Computed values

CaIrP (P2$_1$3, No. 198) was studied in DFT-r2SCAN, where its states at the Fermi level equals 0.19 per eV per atom.
MgVCu$_4$Al$_2$ (P4/mmm, No. 123) was studied in DFT-r2SCAN, where its states at the Fermi level equals 0.30 per eV per atom.
ZrPtZn2 (Cmcm) was studied in DFT-r2SCAN, where its states at the Fermi level equals 0.60 per eV per atom.
Within DFT-r2SCAN, ErPt$_4$In (F-43m, No. 216) is found to have a states at the Fermi level of 0.59 per eV per atom.